crystal & symmetry & theory & result \\
\hline
LiLaF$_4$ & I4$_1$/a & r2SCAN & lithium electric field gradient (V$_{zz}$) 0.082 ×10²¹ V/m²; asymmetry parameter η of the Li EFG tensor 0.00; Li NQCC (absolute value) 0.079 MHz; highest pure quadrupole resonance frequency of lithium 0.040 MHz; lanthanum electric field gradient (V$_{zz}$) -7.84 ×10²¹ V/m²; asymmetry parameter η of the La EFG tensor 0.00 \\
Zr$_4$BS$_3$ & Cmmm & r2SCAN & boron electric field gradient (V$_{zz}$) 0.21 ×10²¹ V/m²; asymmetry parameter η of the B EFG tensor 0.79; B NQCC (absolute value) 0.204 MHz; highest pure quadrupole resonance frequency of boron 0.112 MHz \\
Rb$_3$Np$_3$ZrSe$_8$ & R$\bar{3}$m & r2SCAN+rVV10 & rubidium electric field gradient (V$_{zz}$) -5.05 ×10²¹ V/m²; asymmetry parameter η of the Rb EFG tensor 0.23; Rb NQCC (absolute value) 16.3 MHz; highest pure quadrupole resonance frequency of rubidium 8.23 MHz; zirconium electric field gradient (V$_{zz}$) 0.048 ×10²¹ V/m²; asymmetry parameter η of the Zr EFG tensor 0.00 \\
CsLi$_6$IrO$_6$ & R$\bar{3}$m & r2SCAN & cesium electric field gradient (V$_{zz}$) -13.2 ×10²¹ V/m²; asymmetry parameter η of the Cs EFG tensor 0.24; Cs NQCC (absolute value) 1.09 MHz; highest pure quadrupole resonance frequency of cesium 0.233 MHz; lithium electric field gradient (V$_{zz}$) 0.197 ×10²¹ V/m²; asymmetry parameter η of the Li EFG tensor 0.34 \\
TiRu4Al3 & I4/mmm & r2SCAN & titanium electric field gradient (V$_{zz}$) -0.69 ×10²¹ V/m²; asymmetry parameter η of the Ti EFG tensor 0.00; Ti NQCC (absolute value) 4.15 MHz; highest pure quadrupole resonance frequency of titanium 0.889 MHz; ruthenium electric field gradient (V$_{zz}$) 1.00 ×10²¹ V/m²; asymmetry parameter η of the Ru EFG tensor 0.32 \\
Ti$_2$NbC$_3$ & Pnma & r2SCAN & niobium electric field gradient (V$_{zz}$) 0.81 ×10²¹ V/m²; asymmetry parameter η of the Nb EFG tensor 0.05; Nb NQCC (absolute value) 6.27 MHz; highest pure quadrupole resonance frequency of niobium 1.04 MHz \\
Pd$_2$Ag$_3$Au$_4$ & C2/m & r2SCAN & palladium electric field gradient (V$_{zz}$) -1.11 ×10²¹ V/m²; Pd NQCC (absolute value) 17.7 MHz; highest pure quadrupole resonance frequency of palladium 5.21 MHz \\
Ti$_2$TaAl & Cmcm & r2SCAN & titanium electric field gradient (V$_{zz}$) 3.10 ×10²¹ V/m²; asymmetry parameter η of the Ti EFG tensor 0.27; Ti NQCC (absolute value) 18.5 MHz; highest pure quadrupole resonance frequency of titanium 3.94 MHz; tantalum electric field gradient (V$_{zz}$) 4.81 ×10²¹ V/m²; asymmetry parameter η of the Ta EFG tensor 0.97 \\
TiMoB$_3$ & Cmcm & r2SCAN & titanium electric field gradient (V$_{zz}$) 1.04 ×10²¹ V/m²; asymmetry parameter η of the Ti EFG tensor 0.19; Ti NQCC (absolute value) 6.20 MHz; highest pure quadrupole resonance frequency of titanium 1.32 MHz; molybdenum electric field gradient (V$_{zz}$) 3.40 ×10²¹ V/m²; asymmetry parameter η of the Mo EFG tensor 0.23 \\
Sr5Sb3O & I4/mcm & r2SCAN+rVV10 & oxygen electric field gradient (V$_{zz}$) -0.57 ×10²¹ V/m²; asymmetry parameter η of the O EFG tensor 0.01; O NQCC (absolute value) 0.351 MHz; highest pure quadrupole resonance frequency of oxygen 0.105 MHz \\
NaTlCaO$_3$ & P2$_1$/m & r2SCAN & sodium electric field gradient (V$_{zz}$) -0.20 ×10²¹ V/m²; asymmetry parameter η of the Na EFG tensor 0.29; Na NQCC (absolute value) 0.503 MHz; highest pure quadrupole resonance frequency of sodium 0.255 MHz; thallium electric field gradient (V$_{zz}$) 13.1 ×10²¹ V/m²; asymmetry parameter η of the Tl EFG tensor 0.85 \\
CuPdO$_2$ & Pmmm & r2SCAN+U & copper electric field gradient (V$_{zz}$) 2.11 ×10²¹ V/m²; asymmetry parameter η of the Cu EFG tensor 0.69; Cu NQCC (absolute value) 11.2 MHz; highest pure quadrupole resonance frequency of copper 6.03 MHz; oxygen electric field gradient (V$_{zz}$) -2.23 ×10²¹ V/m²; asymmetry parameter η of the O EFG tensor 0.06 \\
BaMg$_5$As$_4$ & P$\bar{3}$m1 & r2SCAN & barium electric field gradient (V$_{zz}$) -6.42 ×10²¹ V/m²; asymmetry parameter η of the Ba EFG tensor 0.00; Ba NQCC (absolute value) 36.6 MHz; highest pure quadrupole resonance frequency of barium 18.3 MHz \\
Ca$_2$Ga & Pnma & r2SCAN & gallium electric field gradient (V$_{zz}$) 7.35 ×10²¹ V/m²; asymmetry parameter η of the Ga EFG tensor 0.56; Ga NQCC (absolute value) 30.4 MHz; highest pure quadrupole resonance frequency of gallium 16.0 MHz \\
Zr$_6$PdPt & I4/mmm & r2SCAN & palladium electric field gradient (V$_{zz}$) -7.44 ×10²¹ V/m²; asymmetry parameter η of the Pd EFG tensor 0.00; Pd NQCC (absolute value) 119 MHz; highest pure quadrupole resonance frequency of palladium 35.6 MHz \\
LiBe$_2$PH$_2$ & P2$_1$/m & r2SCAN & lithium electric field gradient (V$_{zz}$) 0.082 ×10²¹ V/m²; asymmetry parameter η of the Li EFG tensor 0.85; Li NQCC (absolute value) 0.079 MHz; highest pure quadrupole resonance frequency of lithium 0.044 MHz; beryllium electric field gradient (V$_{zz}$) -0.21 ×10²¹ V/m²; asymmetry parameter η of the Be EFG tensor 0.10 \\